Calculated properties

Within optPBE-vdW, Pt5CuP (space group P4/mmm) is found to have a volume per atom of 15 Å3/atom.

AgCdIrH6 (space group F-43m) was studied in LDA (VWN), where its harmonic average of the effective mass of holes over crystal directions equals 0.840 mₑ.

Within r2SCAN, orthorhombic CaCoZn3 (space group Cmcm) is found to have a magnitude of CQ(Co) of 11.4 MHz and a max. NQR freq. (Co) of 2.22 MHz.

Within HSE06, monoclinic Ca6SeTeS4 (space group C2) is found to have a cell parameter a of 7.190 Å, a cell parameter along the b axis of 12.45 Å, a c-axis lattice parameter of 7.168 Å, a ρ_calc of 3.157 g/cc, an average nearest-neighbor distance ⟨dNN⟩ of 2.849 Å and an angle β between the conventional lattice vectors a and c of 109.4 degrees.